rock-salt ScN (space group Fm-3m) / PBE / unit cell volume (Z = 4) 91.79 Å³
trigonal barium silicide (space group P-3m1, #164) / HISS / cell volume V (Z = 1) 76.00 Å³
orthorhombic Fe<sub>3</sub>RhPt<sub>4</sub> (space group Pmma, #51) / r²SCAN / volume of the unit cell (16 atoms) 225.6 Å³
monoclinic MgVF<sub>5</sub> (space group C2/c, #15) / r²SCAN / conventional cell volume (28 atoms) 341.7 Å³
monoclinic Cu<sub>2</sub>V<sub>2</sub>Se<sub>3</sub>S<sub>3</sub> (space group Pm, #6) / r²SCAN / unit cell volume 189.1 Å³ / number of formula units Z 1
trigonal CaTiO<sub>2</sub>Te (space group P3m1, #156) / PBE / cell volume 83.79 Å³ / number of formula units Z 1
monoclinic CsBiGe<sub>2</sub>O<sub>6</sub> (space group Pm, #6) / r²SCAN / unit cell volume 176.5 Å³ / number of atoms in the cell 10 / volume per atom 17.65 Å³
orthorhombic Si<sub>8</sub>C<sub>2</sub>SnGe<sub>5</sub> (space group Fmm2, #42) / r²SCAN / unit cell volume (64 atoms) 1199 Å³ / volume per atom 18.74 Å³
cubic NiSc (space group Pm-3m, #221) / PBEsol / conventional cell volume 30.48 Å³ / number of atoms in the cell 2
orthorhombic Co<sub>6</sub>Fe<sub>3</sub>Al<sub>2</sub>In (space group Immm, #71) / r²SCAN / cell volume V 286.0 Å³ / number of atoms in the cell 24 / volume per atom 11.92 Å³
WSi2P4 (space group P63/mmc) / r2SCAN+rVV10 / unit cell volume 260.8 Å³ / number of formula units Z 2 / volume per atom 18.63 Å³
AlBP2 (space group P-6m2) / PBE+D3(BJ) / unit cell volume (4 atoms) 77.19 Å³
tetragonal ordered In<sub>0.8</sub>Ga<sub>0.2</sub>As (space group I-4, #82) / MACE-MPA-0 (machine-learned potential) / unit cell volume 570.0 Å³ / number of atoms in the cell 20
W2Mo3 (space group Fmmm) / HSE06 / unit-cell volume 311.4 Å³ / number of formula units Z 4 / volume per atom 15.57 Å³
CrFeB (space group Fmmm) / PBE / unit cell volume (24 atoms) 216.4 Å³
rhombohedral Ba<sub>3</sub>Dy<sub>4</sub>O<sub>9</sub> (space group R32, #155) / HSE06 / cell volume V (hexagonal axes, Z = 3) 815.5 Å³
rhombohedral YFeB<sub>2</sub>O<sub>6</sub> (space group R-3, #148) / HISS (remark: not the ground state) / conventional cell volume (hexagonal axes, Z = 3) 307.2 Å³ / volume per atom 10.24 Å³
Ru2Co2PtNi (space group P4/mmm) / HSEsol / unit cell volume (Z = 1) 76.15 Å³ / volume per atom 12.69 Å³
orthorhombic IrCu<sub>3</sub> (space group Cmmm, #65) / r²SCAN / cell volume V (Z = 2) 101.2 Å³
rhombohedral tungsten hemicarbide (space group R-3m, #166) / PET-OMAD-S (machine-learned potential) / unit-cell volume (hexagonal axes, Z = 3) 109.6 Å³
monoclinic TaSi<sub>3</sub>CGe<sub>3</sub> (space group Cm, #8) / PBEsol / unit cell volume (16 atoms) 297.2 Å³
rhombohedral Zr<sub>2</sub>AgGa<sub>3</sub> (space group R-3m, #166) / PBEsol / volume of the unit cell (hexagonal axes) 307.7 Å³ / number of formula units Z 3
zincblende boron monoarsenide / r2SCAN+D3(BJ) / unit cell volume 108.3 Å³ / number of formula units Z 4
cubic NaLaRuH<sub>6</sub> (space group F-43m, #216) / PBEsol / cell volume 376.8 Å³ / number of atoms in the cell 36
monoclinic BaSrGa<sub>4</sub> (space group P2/m, #10) / SevenNet-0 (machine-learned potential) / volume of the conventional unit cell 168.3 Å³ / number of formula units Z 1
monoclinic caesium hexachlorotantalate (space group C2/m, #12) / HSE06 / volume of the conventional unit cell (Z = 2) 575.4 Å³ / volume per atom 35.96 Å³
monoclinic Co<sub>2</sub>Pt<sub>4</sub>Ga (space group C2/m, #12) / r²SCAN / unit cell volume (14 atoms) 197.3 Å³
cubic Ca<sub>2</sub>BrF<sub>3</sub> (space group Pn-3m, #224) / r2SCAN+D3(BJ)-ATM / volume of the unit cell (Z = 2) 219.3 Å³
tetragonal BaHgF<sub>4</sub> (space group I4<sub>1</sub>/amd, #141) / r2SCAN+rVV10 / unit cell volume 398.2 Å³ / number of atoms in the cell 24 / volume per atom 16.59 Å³
tetragonal KLi<sub>2</sub>AlH<sub>6</sub> (space group I4/mmm, #139) / r²SCAN / cell volume V 511.6 Å³ / number of atoms in the cell 40 / volume per atom 12.79 Å³
Cu3Au-type TiZn<sub>3</sub> / PBEsol / volume of the unit cell (Z = 1) 56.96 Å³ / volume per atom 14.24 Å³
cubic Be<sub>26</sub>PdSe<sub>27</sub> (space group F-43m, #216) / HSEsol / unit cell volume 3663 Å³ / number of atoms in the cell 216